- wurtzite-stannite copper cadmium germanium sulfide, S 2p3/2 core level: hybrid DFT (HSE06) EB measured from E_VBM 161.35 eV
- molybdenum(III) oxide [R-3c, no. 167], O 1s core level: r2SCAN+U EB measured from E_VBM 529.63 eV
- germanium diselenide [Fdd2, no. 43], Ge 3d5/2 core level: hybrid DFT (HSE06) EB measured from E_VBM 29.21 eV
- stibioclaudetite (SbAsO3), Sb 3d core level, reference: antimony, in space group 166: DFT (r2SCAN) EB measured from E_VBM 528.51 eV, binding energy shift ΔEB 0.31 eV, initial-state component of the XPS chemical shift -1.48 eV, final-state relaxation component of ΔBE 1.79 eV
- stibnite antimony trisulfide [Pnma, no. 62], Sb 3d core level, reference: antimony, in space group 166: DFT (r2SCAN) EB measured from E_VBM 528.57 eV, binding energy shift ΔEB 0.37 eV, initial-state component of the XPS chemical shift -0.39 eV, final-state relaxation component of ΔBE 0.75 eV
- scheelite strontium tungstate [I41/a, no. 88], O 1s core level, reference: IrO2, in space group 136: DFT (r2SCAN) EB measured from E_VBM 528.05 eV, binding energy shift ΔEB -1.95 eV, initial-state component of the XPS chemical shift -3.63 eV, final-state relaxation component of ΔBE 1.69 eV
- Gd2Mo2O7 [I41/a, no. 88], O 1s core level: r2SCAN+U EB measured from E_VBM 529.35 eV